First-principles data

According to DFT-PBE, AgBrIRb (space group R3m, No. 160) has a volume of the unit cell (hexagonal axes) of 433.4 Å³ and a number of formula units Z of 3. At the PET-MAD-S 1.6+D3(BJ) (machine-learned potential) level, BeHg2ZnTe4 (space group P-4m2) shows a unit cell volume of 236.6 Å³ and a number of atoms in the cell of 8. At the DFT-r2SCAN level, Ca2H2BrI (space group P4mm) shows a conventional cell volume (6 atoms) of 133.5 Å³. At the r2SCAN+rVV10 level, IKO3 (space group Pna2_1, No. 33) shows a unit cell volume (Z = 4) of 344.6 Å³. According to DFT-HSE06, GeHf2O8Si (space group I-4m2, No. 119) has a volume of the conventional unit cell of 265.7 Å³, a number of formula units Z of 2 and a volume per atom of 11.07 Å³. According to DFT-PBEsol, As2Ga3InO14Sr3 (space group P321, No. 150) has a unit-cell volume (23 atoms) of 316.0 Å³. At the PET-OMat-S (machine-learned potential) level, CoFe3Ni4 (space group P4/mmm, No. 123) shows a conventional cell volume (8 atoms) of 88.82 Å³. At the DFT-r2SCAN level, Ag2AuF6Li3 (space group C2/m, No. 12) shows a volume of the conventional unit cell (Z = 2) of 285.7 Å³ and a volume per atom of 11.91 Å³. According to DFT-HSE06, BaLaPt2Zn2 (space group P-3m1, No. 164) has a volume of the unit cell of 147.6 Å³ and a number of atoms in the cell of 6. According to DFT-PBEsol, As2Ga6P3Sb (space group Cm, No. 8) has a unit cell volume (Z = 2) of 533.0 Å³ and a volume per atom of 22.21 Å³. According to SCAN, C2CaO6Pb (space group R-3, No. 148) has a unit cell volume (hexagonal axes) of 401.0 Å³, a number of formula units Z of 3 and a volume per atom of 13.37 Å³. According to DFT-r2SCAN, HfMn (space group Fd-3m, No. 227) has a cell volume V (96 atoms) of 1683 Å³ and a volume per atom of 17.53 Å³. At the PBE+D3(BJ) level, bcc Sb shows a volume of the conventional unit cell of 51.85 Å³ and a number of atoms in the cell of 2. According to DFT-PBEsol, Cu3Ga4Ti (space group P4/mmm, No. 123) has a unit-cell volume of 109.6 Å³, a number of formula units Z of 1 and a volume per atom of 13.71 Å³. According to DFT-r2SCAN, AlGa2Ni3 (space group P-3m1, No. 164) has a unit-cell volume (6 atoms) of 71.04 Å³. According to DFT-PBEsol, NbO6ScSr2 (space group R-3, No. 148) has a unit-cell volume (hexagonal axes, 30 atoms) of 387.6 Å³.